DFT results

orthorhombic AgInMgSe3 in C222_1 was studied in r2SCAN, where its net spin moment equals 0.0 Bohr magnetons per atom.
VRh3Al2 in P4/mmm was studied in r2SCAN, where its net spin moment equals 0.0 Bohr magnetons per atom.